## Ge3 O1 Ti5 in P6₃/mcm, #193
r2SCAN meta-GGA results
remark: metallic, and in good metals electrons carry most of the heat
bulk over shear modulus: 1.53
longitudinal sound speed: 7.01 km/s
transverse sound speed: 4.15 km/s
mean sound speed: 4.59 km/s
Debye temperature: 566 K
minimum lattice thermal conductivity: 1.5 W/(m K)

## Cd1 Hg1 S2 in P3m1, #156, conduction-band electrons
HSE06 with spin–orbit coupling results
Seebeck coefficient at 300 K (doping 1e+18 per cm³): -221 μV/K
Seebeck coefficient at 300 K (doping 1e+19 per cm³): -76 μV/K
Seebeck coefficient at 300 K (doping 1e+20 per cm³): -22 μV/K

## O9 Sr3 V2 Zr1 in C2, #5
r2SCAN+U and HSE06 results
elastic constant (C46): 8.4 GPa

## Cr8 Ga1 Te16 in P4̄m2, #115
r2SCAN+rVV10 results
largest atomic moment: 3.02 μB
magnetisation: 0.37 T
size of the spin polarisation at Fermi level: 21 %
lead of parallel spins over the best other order: 26 meV per magnetic atom